First-principles data

| Crystal | Symmetry | Functional | Remark | Result |
|---|---|---|---|---|
| tetragonal NbLuO4 | P-4m2, #115 | PBE | - | unit cell volume 67.35 Å³; number of formula units Z 1 |
| monoclinic Cr2GaKO8 | C2/m, #12 | r2SCAN | - | unit cell volume (24 atoms) 354.7 Å³ |
| orthorhombic CoMn2B2 | Cmmm, #65 | PBEsol | - | unit cell volume 86.10 Å³; number of atoms in the cell 10 |
| Cd3FeO4 | Fmmm | PET-OMat-S (machine-learned potential) | not the ground state | unit cell volume 500.9 Å³; number of atoms in the cell 32 |
| tetragonal BiAlSr2O6 | P4/mmm, #123 | PBEsol | - | unit cell volume 129.2 Å³; number of atoms in the cell 10 |
| hexagonal IrGe | P6_3/mmc, #194 | revTPSS | - | unit cell volume (4 atoms) 63.52 Å³ |
| rhombohedral TiZrHf2N4 | R3m, #160 | PBEsol | - | unit cell volume (hexagonal axes, 24 atoms) 263.6 Å³ |
| monoclinic Au3SrBa2O6 | C2/m, #12 | TM | - | unit cell volume (24 atoms) 524.8 Å³ |
| ZnHg2Te3 | I-4m2 | SOGGA | - | unit cell volume (12 atoms) 381.8 Å³ |
| tetragonal NiCo2Si6 | I4/mmm, #139 | r2SCAN | - | unit cell volume (Z = 2) 226.7 Å³ |
| monoclinic MnNaICl2 | P2_1/m, #11 | r²SCAN+U+rVV10 | - | unit cell volume 321.1 Å³; number of atoms in the cell 10 |
| trigonal GaInBP3 | P3m1, #156 | r2SCAN | - | unit cell volume (6 atoms) 114.3 Å³; volume per atom 19.05 Å³ |